Calculated properties

compound & space group & theory & result \\
\hline
CoV2S4 & C2/m & r2SCAN & largest atomic moment 2.25 μB; magnetisation 0.10 T; size of the spin polarisation at Fermi level 100 %; lead of parallel spins over the best other order -49 meV per magnetic atom \\
Pd$_3$MnO$_6$ & Cmmm, orthorhombic & r²SCAN+U & largest atomic moment 4.20 μB; magnetisation 0.00 T; lead of parallel spins over the best other order -30 meV per magnetic atom \\